DFT results

At the GGA-PBEsol level, BaZnSi2N4 (space group I-4, No. 82) shows a hole conductivity effective mass (directional harmonic mean) of 1.295 m0.